First-principles data

Formula & Space group & System & Functional & Remark & Result \\
\hline
hexagonal Al3PtRh2Zr3 & P-62m & - & DFT (r2SCAN) & - & single-crystal elastic constant C11 239 GPa; single-crystal elastic constant C12 104 GPa; single-crystal elastic constant C13 146 GPa; single-crystal elastic constant C33 184 GPa; single-crystal elastic constant C44 81.2 GPa \\
orthorhombic RbFeF4 (rubidium tetrafluoroferrate(III)) & Pbcm & - & r²SCAN+U and HSE06 & - & ε(0) 8.4 \\
tetragonal Ca2InMgN & P4/mmm & - & DFT (r2SCAN) & - & closest Mg–N contact distance 2.13 Å; closest Ca–N contact distance 2.50 Å; closest Ca–In contact distance 3.29 Å \\
HgB4O7 & Pmn21 & - & DFT (r2SCAN) & - & Kurtz–Perry effective second-harmonic generation coefficient dKP 5.47 pm/V; d_max for E(2ω) ∥ E(ω) 7.09 pm/V; Miller's rule coefficient Δ 0.207 pm/V \\
Sc2PdGa3 & Fmmm & - & DFT (r2SCAN) & - & imaginary part of the dielectric constant due to interband transitions at 3 eV 15; imaginary part of the dielectric constant due to interband transitions at 5 eV 11 \\
CuAu7Al2 & I4/mmm & - & DFT (r2SCAN) & - & volume 17.5 Å3/atom \\
tetragonal CsPbBr3 (cesium lead tribromide) & P4/mbm & - & r²SCAN + spin-orbit coupling & - & 600 K intrinsic carrier concentration 1.8e+14 cm⁻³; 900 K intrinsic carrier concentration 1.3e+16 cm⁻³ \\
monoclinic Ag3GaZn & C2/m & - & DFT (r2SCAN) & - & 450 nm reflectance 69 %; 550 nm reflectance 73 %; 633 nm reflectance 71 %; 650 nm reflectance 70 % \\
tetragonal AgCu2PS4 & I-42m & - & DFT (r2SCAN) & - & Pugh ratio (K/G) 3.07; longitudinal sound velocity 5.03 km s⁻¹; shear-wave speed cs 2.40 km s⁻¹; average sound velocity 2.70 km s⁻¹; θ_Debye 304 K; κL,min 0.78 W/(m·K) \\
MgO (magnesia) & - & boron substitutional on magnesium next to a missing oxygen atom & hybrid DFT (HSE06) & B_Mg–v_O can rearrange into a lower defect & transition level ε(0/-) measured from the VBM 5.76 eV; transition level ε(0/-) measured down from the CBM 0.78 eV \\
cubic Fe8Mn3Si5 & Pm-3m & - & DFT (r2SCAN) & - & G-modulus 150 GPa; Young's modulus 371 GPa; Poisson ratio 0.24; calculated density 7.35 g/cm³; K 236 GPa; universal anisotropy 0.34 \\
triclinic C18H10F8 & P-1 & - & hybrid DFT (HSE06) & - & calculated minimum direct energy gap 2.78 eV; bandgap calculated with spin–orbit coupling (SOC) 2.72 eV \\
tetragonal Ga4IrRu2 & I4/mmm & - & DFT (r2SCAN) & - & compression modulus 195 GPa \\
trigonal CuLuSSe & P3m1 & - & DFT (r2SCAN) & - & electron effective mass mn* (density of states) 3.8 m₀; effective density of states in the conduction band at room temperature 1.9e+20 cm⁻³; energy separation to the next conduction band 1.77 eV; effective mass of a hole (m*h) 0.67 m₀; hole DOS effective mass 1.1 m₀; effective density of states for holes at room temperature 3e+19 cm⁻³ \\
zircon scandium vanadate & - & at 300 K & DFT (r2SCAN) & - & lattice thermal conductivity along the a axis 4.0 W/(m·K); b-axis lattice thermal conductivity 4.0 W/(m·K); c-axis lattice thermal conductivity 3.8 W/(m·K) \\
triclinic CuMn2O8P2 & P-1 & - & r²SCAN+U & - & formation energy from the elements -2.23 eV per atom \\
KNi2S2 & I4/mmm & - & DFT (r2SCAN) & the magnetic order is undecided & magnetic moment 0.56 Bohr magnetons per atom \\
tetragonal Al5AsSb4 & I-4m2 & - & DFT (r2SCAN) & - & reciprocal of the direction-averaged inverse hole effective mass 0.215 m₀; polycrystalline shear modulus in the Voigt-Reuss-Hill approximation 34.30 GPa; Hill Young's modulus EH 86.21 GPa; elastic stiffness constant C11 111.2 GPa; elastic stiffness constant C12 23.33 GPa \\
cubic HgMg3Se4 & P-43m & (110) face, MgHgSe2-terminated, with Mg2Se2 beneath, from the bulk band edges & r²SCAN+rVV10 & - & surface ionization potential (IP) 6.49 eV \\
monoclinic La2O6RhSr & P2_1/c & - & DFT (r2SCAN) & - & me* 19.00 m₀ \\
Zn2Sn2SiO8 & C2/m & on the lattice of Cd2Sn2SiO8 & vdW-DF3-opt1 & - & calculated energy gap 1.41 eV \\
moskvinite KNa2O15Si6Y & - & aluminum substitutional on silicon, site 16j at 0.17 0.15 0.47 & hybrid DFT (HSE06) & - & transition level ε(0/-) measured from the VBM 1.50 eV; transition level ε(0/-) measured down from the CBM 5.21 eV \\
rhombohedral Al3CrO6 & R3 & - & DFT (r2SCAN) & - & G-modulus 152 GPa; Young's modulus 379 GPa \\
trigonal AlPSi & P3m1 & - & Boltzmann equation in r²SCAN+rVV10 & - & Wigner coherence term as a fraction of the total lattice thermal conductivity at room temperature (r2SCAN, Boltzmann transport) 0.42 %; κL anisotropy (max/min) at room temperature from the r²SCAN phonon BTE 1.22; lattice contribution to the thermal conductivity along the least conducting axis at room temperature, calculated by solving the BTE with the r²SCAN functional 75.72 W/(m·K); mean fractional phonon linewidth at room temperature from r²SCAN Boltzmann transport calculations 0.32 %; directionally averaged lattice thermal conductivity κL at room temperature from the r2SCAN phonon BTE 86.75 W/(m·K); mean phonon thermal conductivity κph at room temperature and 20 nm grain size calculated using r2SCAN with van der Waals corrections 12.2 W/(m·K) \\
tetragonal AlAs3In2 & I-4m2 & at 300 K & r²SCAN+rVV10 & - & frequency ω at which the normalized cumulative κL reaches 50% 37 cm⁻¹; frequency ω at which the normalized cumulative κL reaches 90% 96 cm⁻¹ \\
Pd4Ga & Fdd2 & - & DFT (r2SCAN) & - & palladium 4d occupation number per atom 9.3; barycentre of the filled part of the Pd 4d band referenced to the Fermi energy -2.66 eV; gallium 4s occupation number per atom 1.2; barycentre of the filled part of the Ga 4s band referenced to the Fermi energy -7.01 eV; gallium 4p occupation number per atom 2.0; barycentre of the filled part of the Ga 4p band referenced to the Fermi energy -3.78 eV \\
film of CuAl2 on AlN(0001) & - & - & DFT (r2SCAN) & - & interface energy 1.48 J m-2 \\
cubic Cd3MgS4 & P-43m & (110) face, MgCdS2-terminated, with Cd2S2 beneath, from the bulk band edges & hybrid DFT (HSE06) & - & surface ionization potential (IP) 6.78 eV \\
monoclinic Al3InN4 & Cm & (001) face, In-terminated, with N beneath, from the bulk band edges & hybrid DFT (HSE06) & - & surface ionization potential (IP) 4.81 eV \\
rhombohedral Br8GeRb6 & R-3 & - & r²SCAN+rVV10 & - & electron effective mass mn* (density of states) 6.7 m₀; effective density of states in the conduction band at room temperature 4.4e+20 cm⁻³; energy separation to the next conduction band 0.03 eV; effective mass of a hole (m*h) 13 m₀; hole DOS effective mass 7.2 m₀; effective density of states for holes at room temperature 4.8e+20 cm⁻³ \\
tetragonal Ag2MgSiTe4 & I-42m & electrons in the conduction band & r²SCAN + spin-orbit coupling & The undoped crystal's own electrons and holes change the coefficient by 10 μV/K or more up to 10¹⁸ per cm³ at 900 K, and the second set's often at heavier doping and lower temperature too. Those values hang on the gap, and on giving electrons and holes the same relaxation time. r2SCAN usually makes a gap too narrow. HSE06 gives these bands a gap of 1.22 eV & thermoelectric power (TEP) at 600 K with doping of 1e+18 per cubic centimetre -482 μV/K; thermoelectric power (TEP) at 600 K with doping of 1e+19 per cubic centimetre -300 μV/K; thermoelectric power (TEP) at 600 K with doping of 1e+20 per cubic centimetre -165 μV/K; thermoelectric power (TEP) at 600 K with doping of 1e+21 per cubic centimetre -73 μV/K \\
rhombohedral Al5AsP2Sb2 & R3m & -2% biaxial strain in the (0001) plane & DFT (PBEsol) & - & frequency of the lowest Γ-point optical mode (negative values denote imaginary frequencies) 37.33 cm⁻¹ \\